DD-RSH-CAM gives a S vacancy defect (VS) in α-Tb2S3 (site 4c at 0.27 0.25 0.2) (remark: further charges may be stable; 4f levels left out) an E(2+/1+) - E_VBM of 1.41 eV, an E_CBM - E(2+/1+) of 0.08 eV, an E(1+/0) - E_VBM of 1.47 eV and an E_CBM - E(1+/0) of 0.02 eV.
DFT (r2SCAN) gives Ti2VGa2 (No. 127) a Ga 4p orbital occupancy per atom of 2.6 and a gallium 4p band centre (filled states only, Fermi level at zero) of -2.71 eV.
DFT (r2SCAN) predicts that Ag5Al2 (C2/m) has a C11 of 150 GPa, a C12 of 101 GPa, a C13 of 74.2 GPa, a C22 of 133 GPa, a C23 of 90.9 GPa and a C33 of 160 GPa.
r²SCAN+rVV10 predicts that CH8N10 (No. 2) has a Bader partial charge averaged over C sites of 1.81 e, a Bader partial charge averaged over H sites of 0.46 e and a Bader partial charge averaged over N sites of -0.55 e.
DFT (PBEsol) predicts that CsCoS2 (No. 71) (remark: without LO-TO splitting) has a highest Γ-point phonon frequency of 422 cm^-1.
hybrid DFT (HSE06) gives substitutional Tl on the Pb site (TlPb) in PbTi3O7 (No. 11) an E(1+/1-) - E_VBM of 1.37 eV and an E_CBM - E(1+/1-) of 1.94 eV.
DFT (r2SCAN) gives Sc2MnIr5B2 (No. 127) an unsigned quadrupole coupling constant (QCC) of Mn of 4.22 MHz, a frequency of the uppermost Mn NQR line of 1.26 MHz, an unsigned quadrupole coupling constant (QCC) of B of 0.312 MHz and a frequency of the uppermost B NQR line of 0.160 MHz.
r²SCAN with HSE06 band edges predicts that VGe2 deposited on AlGaAs2(001) (remark: this method failed its lab check) has an n-type barrier height of 0.95 eV and a p-type barrier height of 0.79 eV.
r²SCAN shifted to the HSE06 gap gives Sn2OClF (No. 67) a calculated energy difference ΔE (absorption onset minus band gap) of 0.06 eV, a direct optical absorption onset E_onset at 10 μm⁻¹ of 3.88 eV, a linear absorption coefficient (direct transitions, 589 nm) of 0.00 per μm and an ideal PCE at 0.5 μm absorber thickness (direct transitions only) of 7.4 %.
r²SCAN+U predicts that CrV2O6 (No. 5) has a depth of the other spin channel's band edge below the valence band maximum of 1.88 eV and a fully spin-polarised energy range at the bottom of the conduction band of 0.40 eV.
DFT (r2SCAN) predicts that YNi4Cu (No. 216) has an electronic density of states near the Fermi level (within about 0.2 eV) of 1.035 states/eV per atom.
r²SCAN+rVV10 with HSE06 band edges predicts that an interstitial H atom (H_{i}) in Cd3SeS2 (No. 43) (remark: further charges may be stable) has an E(1+/1-) - E_VBM of 1.77 eV and an E_CBM - E(1+/1-) of 0.12 eV.
DFT (r2SCAN) gives TaNb14Ru (No. 123) a N_5d(EF) of Ta in states/(eV·Ta atom) of 1.13, a N_4d(EF) of Nb in states/(eV·Nb atom) of 1.04 and a N_4d(EF) of Ru in states/(eV·Ru atom) of 0.55.
r²SCAN+rVV10 gives Cs3Np3ZrSe8 (No. 166) a cohesive energy per atom of 4.73 eV per atom, a crystallographic density Dx of 5.86 g cm⁻³ and a spin-orbit-corrected formation energy per atom of -1.708 eV per atom.
r²SCAN + spin-orbit coupling gives n-type conduction in kalsilite (KAlSiO4) (No. 173) a maximum PF/τ at 300 K of 2.9 ×10¹⁰ W/(m K² s), a maximum PF/τ at 600 K of 8.3 ×10¹⁰ W/(m K² s) and a maximum PF/τ at 900 K of 15 ×10¹⁰ W/(m K² s).
DFT (r2SCAN) gives a (0001) slab of Ba3Au2 (No. 148) (a half-occupied layer of Ba termination above 3 Ba) a work function φ of 2.40 eV.
DFT (r2SCAN) predicts that U3Co2Si7 (Cmmm) has a magnetic moment per atom of 0.00 μB/atom.
r²SCAN+rVV10, with independent particles predicts that MnTa3S6 (No. 182) has an optical constant k of the film at 365 nm of 1.26 and an index of refraction of the film at 365 nm of 3.08.
MS1 predicts that a (010) slab of MgBeCd2Te4 (No. 8) (4.4 Å film) has a surface electron affinity (EA) of 2.97 eV.
DFT (r2SCAN) gives Mn3Co8Si5 (No. 221) a CIE L* of 70.
r²SCAN + spin-orbit coupling predicts that n-type conduction in Ga2Se5 (No. 12) has a S (900 K, doping 1e+18 cm⁻³) of -593 μV/K, a S (900 K, doping 1e+19 cm⁻³) of -397 μV/K, a S (900 K, doping 1e+20 cm⁻³) of -215 μV/K and a S (900 K, doping 1e+21 cm⁻³) of -78 μV/K.
DFT (r2SCAN) predicts that Mo6Fe6C (Fd-3m) has a magnetization of 0.95 T and a DOS spin polarization at EF of -1 %.
DFT (r2SCAN) predicts that amorphous Zr0.6Nb0.4O2.2 on GaN (remark: a learned potential made the glass) has a density ρ of the insulating film of 4.490 g cm⁻³ and a gate dielectric optical permittivity ε_opt of 4.114.
r²SCAN+U shifted to the HSE06 gap gives RbCa2CeCl8 (No. 10) an index of refraction at 589 nm for light polarized 34° from the c-axis of 1.57, a refractive index for 589 nm light polarised at an angle of 35° to the a-axis of 1.59 and an index of refraction for b-polarized light (589 nm) of 1.60.
hybrid DFT (HSE06) predicts that V5CdC2 (No. 71) has an enthalpy of formation of -0.33 eV per atom.
DFT (r2SCAN) gives a (010) slab of Sc2Te3 (No. 15) (6.1 Å film) a surface electron affinity (EA) of 3.91 eV.
r²SCAN+rVV10 gives melt-quenched amorphous 67.5SiO2·23.8La2O3·8.6Al2O3 (remark: a learned potential made the glass) a mass density ρm of 4.09 g cm⁻³.
hybrid DFT (HSE06) gives Ag5OF5 (C2/m) a calculated direct band gap of 0.99 eV.
DFT (r2SCAN) predicts that LiH2PO4 (No. 33) has a C11 of 46.6 GPa, a C12 of 20.7 GPa, a C13 of 26.8 GPa, a C22 of 63.1 GPa, a C23 of 21.1 GPa and a C33 of 63.2 GPa.
DFT (r2SCAN) gives Ti5Si2P (No. 140) a N(EF) of 0.77 per eV per atom.
optPBE-vdW gives a (11-20) slab of Ti4N3 (No. 166) (7.4 Å film) a work function φ of 3.30 eV.
DFT (r2SCAN) predicts that Ta6Nb5W (No. 71) has a minimum Ta–W interatomic distance of 2.81 angstrom and a minimum Ta–Nb interatomic distance of 2.83 angstrom.